According to PBE+U, the cobalt chromium oxide CoCr₃O₇ [R3̄, no. 148] has a volume of the unit cell (hexagonal axes, 66 atoms) of 753.1 Å³ and a volume per atom of 11.41 Å³. According to PBEsol, Zn₄SeTe₃ [I4̄2m, no. 121] has a volume of the unit cell of 421.6 Å³ and a number of formula units Z of 2.